At the r2SCAN with HSE06 band edges level, interstitial hydrogen in Hg2P3Cl [#15] (in the growth regime where the defect forms most readily) shows a charge-state +1 formation energy (EF at the VB maximum) of 0.12 eV and a charge-state -1 formation energy (EF at the VB maximum) of 3.09 eV. At the r2SCAN+rVV10 level, copper metasilicate (CuSiO3) [#51] shows a ΔE_hull of 56 meV per atom, a cohesive energy of 5.60 eV per atom and a mass per unit volume of 4.14 g/cm3.